According to PET-OMat, harmonic, on a structure that the potential relaxed and DFT didn't, Mo3Al4B2 (space group P2/c) has a MLIP-predicted lowest ω_opt(Γ) (< 0 if imaginary) of 35 cm^-1, a maximum phonon frequency at Γ from a machine-learned interatomic potential (no NAC) of 724 cm^-1, a lowest phonon frequency at cell-doubling wavevectors from a machine-learning potential (negative if imaginary) of 16 cm^-1, a frequency of the most unstable phonon mode with a machine-learned interatomic potential (negative, or 0 if all modes are stable) of 0 cm^-1, a phonon ω_max (MLIP) of 742 cm^-1 and a mean phonon frequency ⟨ω⟩ (MLIP) of 315 cm^-1.
At the a learned potential, harmonic, on a structure that the potential relaxed and DFT didn't level, CaBiNiNbO6 (space group P-1) shows a MLIP-predicted lowest ω_opt(Γ) (< 0 if imaginary) of -81 cm^-1, a maximum phonon frequency at Γ from a machine-learned interatomic potential (no NAC) of 753 cm^-1, a lowest phonon frequency at cell-doubling wavevectors from a machine-learning potential (negative if imaginary) of -68 cm^-1, a frequency of the most unstable phonon mode with a machine-learned interatomic potential (negative, or 0 if all modes are stable) of -81 cm^-1 and a phonon ω_max (MLIP) of 755 cm^-1.
At the a learned potential, harmonic, on a structure that the potential relaxed and DFT didn't level, BaTiBO4F (space group P1) shows a MLIP-predicted lowest ω_opt(Γ) (< 0 if imaginary) of 106 cm^-1, a maximum phonon frequency at Γ from a machine-learned interatomic potential (no NAC) of 1262 cm^-1, a lowest phonon frequency at cell-doubling wavevectors from a machine-learning potential (negative if imaginary) of 30 cm^-1, a frequency of the most unstable phonon mode with a machine-learned interatomic potential (negative, or 0 if all modes are stable) of 0 cm^-1, a phonon ω_max (MLIP) of 1430 cm^-1 and a mean phonon frequency ⟨ω⟩ (MLIP) of 443 cm^-1.
According to PET-MAD, harmonic, on a structure that the potential relaxed and DFT didn't, TiSi2N4 (space group P-3m1) has a MLIP-predicted lowest ω_opt(Γ) (< 0 if imaginary) of 148 cm^-1, a maximum phonon frequency at Γ from a machine-learned interatomic potential (no NAC) of 982 cm^-1, a lowest phonon frequency at cell-doubling wavevectors from a machine-learning potential (negative if imaginary) of 44 cm^-1, a frequency of the most unstable phonon mode with a machine-learned interatomic potential (negative, or 0 if all modes are stable) of 0 cm^-1, a phonon ω_max (MLIP) of 982 cm^-1 and a mean phonon frequency ⟨ω⟩ (MLIP) of 545 cm^-1.
At the PET-MAD, harmonic, on a structure that the potential relaxed and DFT didn't level, Cu2CTe3 (space group P21/m) shows a MLIP-predicted lowest ω_opt(Γ) (< 0 if imaginary) of 7 cm^-1, a maximum phonon frequency at Γ from a machine-learned interatomic potential (no NAC) of 1611 cm^-1, a lowest phonon frequency at cell-doubling wavevectors from a machine-learning potential (negative if imaginary) of 3 cm^-1, a frequency of the most unstable phonon mode with a machine-learned interatomic potential (negative, or 0 if all modes are stable) of 0 cm^-1, a phonon ω_max (MLIP) of 1636 cm^-1 and a mean phonon frequency ⟨ω⟩ (MLIP) of 240 cm^-1.